DFT results

BiPt₂Y₅ (I4/mcm) was studied in r2SCAN meta-GGA, where its volume of the unit cell equals 839.7 Å³, its number of formula units Z equals 4 and its volume per atom equals 26.24 Å³.
Within r2SCAN meta-GGA, IrCa₃O₆ (R3̄) is found to have a volume of the unit cell (hexagonal axes, 60 atoms) of 827.4 Å³.
AlFeMn₂ (P4/mmm) was studied in r2SCAN meta-GGA (remark: doubtful: it relaxed to a cell whose proportions differ from the given one's by over 8%), where its volume of the unit cell equals 53.62 Å³, its number of formula units Z equals 1 and its volume per atom equals 13.41 Å³.
Within GGA-PBE, Mn₂STe (P3m1) is found to have a volume of the unit cell of 78.43 Å³ and a number of formula units Z of 1.
ordered Ge₁.₅Sn₀.₅C₃ (R3m) was studied in GFN1-xTB (tight binding), where its volume of the unit cell (hexagonal axes, 30 atoms) equals 341.7 Å³.
Cu₂NiCo₃ (Pm) was studied in EAM (force field), where its volume of the unit cell equals 67.82 Å³, its number of formula units Z equals 1 and its volume per atom equals 11.30 Å³.
Within r2SCAN meta-GGA, ZnYF₅ (C2/c) is found to have a volume of the unit cell (28 atoms) of 406.3 Å³.
Ni₉PtFeMn (Amm2) was studied in PET-OMat-S (machine-learned potential), where its volume of the unit cell (24 atoms) equals 275.7 Å³ and its volume per atom equals 11.49 Å³.
Al₂YLaO₆ (Imm2) was studied in r2SCAN meta-GGA, where its volume of the unit cell (Z = 2) equals 211.1 Å³.
Within r2SCAN meta-GGA, Pt7Ag4 (Cm) is found to have a volume of the unit cell (Z = 2) of 349.1 Å³ and a volume per atom of 15.87 Å³.
Ca3Cd4In2 (C2/m) was studied in PET-OMAD-S (machine-learned potential), where its volume of the unit cell (18 atoms) equals 450.2 Å³ and its volume per atom equals 25.01 Å³.
Within r2SCAN+U, BaFeSi3O9 (Ama2) is found to have a volume of the unit cell of 739.8 Å³ and a number of atoms in the cell of 56.
Within MEAM (force field), L12 Cu₃Pd (Pm3̄m) is found to have a volume of the unit cell (Z = 1) of 48.19 Å³ and a volume per atom of 12.05 Å³.
PmMgIn2 (P4/mmm) was studied in r2SCAN+rVV10, where its volume of the unit cell equals 98.52 Å³ and its number of atoms in the cell equals 4.
Ag₅LuRa₂S₆ (C2/m) was studied in r2SCAN meta-GGA, where its volume of the unit cell (28 atoms) equals 664.4 Å³.
Within GGA-PBEsol, Ta₂S₅ (Pbam) is found to have a volume of the unit cell (Z = 2) of 348.6 Å³.
Na₃BO₃ (trisodium borate) (Pnnm) was studied in r2SCAN meta-GGA, where its volume of the unit cell (28 atoms) equals 332.9 Å³ and its volume per atom equals 11.89 Å³.
TaBiSr₂O₆ (R3̄) was studied in GGA-PBEsol, where its volume of the unit cell (hexagonal axes, Z = 3) equals 439.8 Å³.
NaK₂SbS₄ (I4̄2m) was studied in r2SCAN meta-GGA, where its volume of the unit cell equals 430.0 Å³ and its number of formula units Z equals 2.
Within r2SCAN meta-GGA, AgSrH (Cmcm) is found to have a volume of the unit cell of 254.2 Å³ and a number of atoms in the cell of 12.
Within r2SCAN meta-GGA, CoCaSi (Pnma) is found to have a volume of the unit cell (12 atoms) of 200.5 Å³ and a volume per atom of 16.71 Å³.
Within PET-OMAD-S (machine-learned potential), NiAl₃ (nickel trialuminide) (P6̄m2) is found to have a volume of the unit cell of 56.75 Å³ and a number of formula units Z of 1.
AuPtLaSi₂ (P4/nmm) was studied in PET-OMat-S (machine-learned potential), where its volume of the unit cell (10 atoms) equals 191.1 Å³.
Ba₃Ga₃Si₂NbO₁₄ (P321) was studied in PET-OMat-S (machine-learned potential), where its volume of the unit cell (Z = 1) equals 342.0 Å³ and its volume per atom equals 14.87 Å³.